Simulation summary

HSE06 predicts that cubic CdRhNiPb (F-43m, no. 216) has a unit cell volume (Z = 4) of 263.5 Å³.
PBE gives cubic Ti3Bi (Pm-3n, no. 223) a unit cell volume of 149.8 Å³ and a number of atoms in the cell of 8.